Computed values

Q: What does r²SCAN give for monoclinic HfTiSi4 (#12)?
A: The average nearest-neighbor distance at the 14-coordinate Hf site is 2.915 Å.